Crystal & Symmetry & System & Method & Remark & Result \\
\hline
tetragonal ScZrCo2 & P4/mmm, no. 123 & - & r2SCAN & - & number of electrons in occupied 3d states per Sc atom 1.9; DOS-weighted average of E − E_F over occupied Sc 3d states -1.84 eV; number of electrons in occupied 4d states per Zr atom 3.2; DOS-weighted average of E − E_F over occupied Zr 4d states -2.41 eV; number of electrons in occupied 3d states per Co atom 7.8; DOS-weighted average of E − E_F over occupied Co 3d states -2.08 eV \\
double perovskite Sr2AlTaO6 & Fm-3m & - & HSE06 & - & energy at which optical absorption first reaches 10 per micrometre 6.021 eV; reflectance at 589 nm 10.65 %; RI at 589 nm 1.969; imaginary part of the refractive index at 589 nm 0.000; RI at 193 nm 2.971; imaginary part of the refractive index at 193 nm 0.466 \\
AgHg2GaSe4 & I-42m & (110) surface, ending in half a plane of Hg over Se & r2SCAN+rVV10 & - & directionally averaged tensile surface stress 0.4 N/m \\
Zr4Co3Si & Pm & - & r2SCAN & - & net magnetization 0.07 μ_B/atom \\
Cu3VSe2S2 & Cmm2 & - & r2SCAN & - & electron effective mass along [100] 2.0 m₀; electron effective mass along b 2.1 m₀; m_e* along c 2.3 m₀ \\
rhombohedral AuAlS2 & R-3m, no. 166 & electron transport & HSE06 with spin–orbit coupling & - & (S²σ/τ)_max at T = 300 K 8.4 ×10¹⁰ W/(m K² s); (S²σ/τ)_max at T = 600 K 22 ×10¹⁰ W/(m K² s); (S²σ/τ)_max at T = 900 K 40 ×10¹⁰ W/(m K² s) \\
Sc5Rh2 & Ibam & - & r2SCAN & - & magnetisation μ_0M 0.044 T; degree of spin polarisation at the Fermi energy 14 % \\
C10H17Cl5ORuS2 & P-1 & - & r2SCAN+rVV10 & - & closest H–C contact distance 1.09 angstrom; closest C–O contact distance 1.16 angstrom; closest C–Cl contact distance 1.77 angstrom; closest C–S contact distance 1.82 angstrom; closest Ru–C contact distance 1.82 angstrom; closest Ru–Cl contact distance 2.40 angstrom \\
TiVCoAl & F-43m & (110) surface, 10.5 Å film & r2SCAN & - & net magnetization 0.75 μ_B/atom \\
tetragonal VGa3 & I4/mmm, no. 139 & - & r2SCAN & - & CIELAB lightness 79; redness (a*) -2; color parameter b* -1; C*_ab 2 \\
monoclinic SrGa7 & C2/m, no. 12 & - & r2SCAN & - & bare conduction-electron plasma energy E_p 4.29 eV; minimum unscreened plasma energy over polarizations 2.68 eV; ħω of the lowest plasmon 12.77 eV; plasmonic FOM (−Re ε/Im ε) at 633 nm 0.36; solar energy absorption of an opaque layer 29 %; luminous transmittance T_lum for a 10 nm thin film 12 % \\
cubic Sr11In3Al4 & Fm-3m, no. 225 & neutral vacant In site (Va_In), In-rich regime & r2SCAN & - & formation energy before geometry optimization 1.64 eV; change in total magnetic moment 1.1 Bohr magnetons \\
Sc12Pt6Bi & Im-3 & - & r2SCAN & - & number of electrons in occupied 3d states per Sc atom 1.8; DOS-weighted average of E − E_F over occupied Sc 3d states -1.83 eV; number of electrons in occupied 5d states per Pt atom 9.0; DOS-weighted average of E − E_F over occupied Pt 5d states -3.89 eV; number of electrons in occupied 6s states per Bi atom 1.7; DOS-weighted average of E − E_F over occupied Bi 6s states -11.84 eV \\
monoclinic RbKSb2O4 & C2, no. 5 & - & r2SCAN & - & calculated VBM–CBM gap 2.45 eV \\
orthorhombic gadolinium tungstate & Pbcn, no. 60 & - & r2SCAN & - & m_e* along c 1.8 m₀; electron effective mass along b 2.0 m₀; electron effective mass along [100] 7.0 m₀ \\
tetragonal ThPd2Ge2 & I4/mmm, no. 139 & - & PBEsol with spin–orbit coupling & - & superconducting energy gap 0.10 meV; superconducting London penetration depth 49 nm; coherence length ξ 850 nm; γ (with electron-phonon mass enhancement) 7.9 mJ/(K² mol of formula units); D(E_F) including both spins 0.45 per eV per atom; plasma frequency 4.9 eV \\
In2Al2P3As & Amm2 & - & PBEsol & - & mean atomic volume 23.4 Å³ per atom \\
Na2HfCl6 & R-3 & - & HSE06 & - & calculated VBM–CBM gap 5.51 eV \\
Tl4Y3US8 & R-3m & - & HSE06 & - & calculated VBM–CBM gap 1.06 eV \\
orthorhombic Ba6MgCu2 & Immm, no. 71 & - & r2SCAN & - & mean Bader basin volume V_Bader of Ba 41.4 Å³; mean Bader basin volume V_Bader of Mg 61.1 Å³; mean Bader basin volume V_Bader of Cu 38.5 Å³ \\
Ce2CrRhP2O2 & P-4m2 & - & r2SCAN & - & closest Ce–O contact distance 2.33 angstrom; closest Cr–P contact distance 2.36 angstrom; closest Rh–P contact distance 2.36 angstrom \\
triclinic C11H12ClO4P & P-1, no. 2 & - & r2SCAN+rVV10 & - & electron DOS effective mass 6.1 m₀; N_C (300 K) 3.8e+20 per cm³; energy difference between the first and second conduction bands 0.17 eV; effective mass (holes) 13 m₀; density-of-states mass m_d* for holes 11 m₀; hole effective density of states (Nv) at 300 K 9.6e+20 per cm³ \\
Lu2MgS4 thiospinel & - & - & r2SCAN & - & shear elastic modulus 28.8 GPa; elastic modulus 76.1 GPa; Poisson ratio (ν) 0.32; mass per unit volume 5.08 g/cm^3; K 70.5 GPa; universal anisotropy index A^U 0.48 \\
SrIrGa3 & I4mm & - & r2SCAN & - & electrical resistivity at 300 K 25.9 μΩ·cm \\
orthorhombic barium hydroxide iodide & Pnma, no. 62 & - & r2SCAN+rVV10 & - & V_zz at the Ba nucleus 11.9 ×10²¹ V/m²; asymmetry parameter of the electric field gradient at Ba 0.67; Ba quadrupolar coupling magnitude 67.8 MHz; highest Ba NQR frequency 36.3 MHz; V_zz at the O nucleus 13.4 ×10²¹ V/m²; asymmetry parameter of the electric field gradient at O 0.03 \\
rhombohedral VNiRh2 & R-3m, no. 166 & - & r2SCAN & - & elastic tensor component C11 429 GPa; elastic tensor component C12 156 GPa; elastic tensor component C13 130 GPa; elastic tensor component C33 428 GPa; elastic tensor component C44 101 GPa; elastic tensor component C14 -9.0 GPa \\
Ba4Al3TiO4(PO4)4F4 & P-1 & - & r2SCAN & - & PDOS(E_F) of barium 5d orbitals per eV per atom of Ba 0.005; PDOS(E_F) of aluminum 3p orbitals per eV per atom of Al 0.005; PDOS(E_F) of titanium 3d orbitals per eV per atom of Ti 0.12; PDOS(E_F) of phosphorus 3p orbitals per eV per atom of P 0.002; PDOS(E_F) of oxygen 2p orbitals per eV per atom of O 0.12; PDOS(E_F) of fluorine 2p orbitals per eV per atom of F 0.016 \\
monoclinic ordered In0.5Al0.5S & C2/c, no. 15 & - & HSE06 with spin–orbit coupling & - & number density of carriers of each sign without doping at 600 K 6.6e+15 per cm³; number density of carriers of each sign without doping at 900 K 2.5e+17 per cm³ \\
trigonal GaAl2P2As & P3m1, no. 156 & at 0.5 gigapascals & r2SCAN & - & lowest zone-center optical phonon frequency (negative if imaginary) 70.67 cm⁻¹; lattice thermal conductivity (κ_xx + κ_yy + κ_zz)/3 at 300 K 47.48 W/m-K; phonon thermal conductivity perpendicular to the c-axis at 300 K 53.00 W/m-K; κ_L along the c axis at 300 K 36.42 W/m-K; κ_l,avg (300 K, no isotope scattering) 48.25 W/m-K \\
amorphous As5Te58Se37 & - & - & r2SCAN+rVV10 & a learned potential made the glass & site-averaged As Born charge 1.68 e; site-averaged Se Born charge -1.23 e; site-averaged Te Born charge 0.63 e \\
Sc2CoIn & P4/mmm & -0.5% biaxial strain in the (100) plane & HISS & - & lowest zone-center optical phonon frequency (negative if imaginary) 127.7 cm⁻¹ \\
Hg2GeSiAs4 & I-4 & (123) surface & r2SCAN+rVV10 & - & surface formation energy 0.72 J m-2 \\